First-principles data

Ti10FeSb5 (space group I422, No. 97) by r²SCAN => V/N 17.9 Å³/atom
ordered In0.5Ga0.5S (space group I4/mcm, No. 140) by r2SCAN with spin–orbit coupling (remark: The undoped crystal's own electrons and holes change the coefficient by 10 μV/K or more up to 10²⁰ per cm³ at 300 K, up to 10²⁰ at 600 K and up to 10²⁰ at 900 K, and the second set's often at heavier doping and lower temperature too. Those values, of which some even have their sign reversed, hang on the overlap, and on giving electrons and holes the same relaxation time. r2SCAN can close a real gap. HSE06 gives these bands no gap) => thermoelectric power of the undoped crystal at 300 K -1 μV/K, thermoelectric power of the undoped crystal at 600 K 0 μV/K, thermoelectric power of the undoped crystal at 900 K -2 μV/K